DFT results

| Crystal | Symmetry | Theory | Calculated Eg [eV] |
|---|---|---|---|
| C14H14Sn | P-1, #2 | HSE06 | 3.5 |